{"formula": "KLiFeCl4", "sg": "P21", "xc": "r2SCAN+U+rVV10", "effective mass of holes at 5° to the a-axis [m_e]": 12, "effective mass of holes at 5° to the ab-plane normal [m_e]": 37}
{"formula": "Ca2PbAlF9", "sg": "P-1", "xc": "r2SCAN+rVV10", "remark": "without LO-TO splitting", "maximum zone-center phonon frequency (no LO-TO splitting) [cm^-1]": 665}
{"formula": "Pd2Pt3Zn4", "sg": "P-3m1", "xc": "r²SCAN", "absorption cross section per unit volume of a small sphere in water from 400 to 700 nm [μm²/μm³]": 23, "absorption cross section per unit volume of a small sphere in water from 700 to 1350 nm [μm²/μm³]": 4.2}
{"formula": "KGeBrF2", "sg": "P21/m", "xc": "r2SCAN+rVV10", "E_f [eV/atom]": -2.15}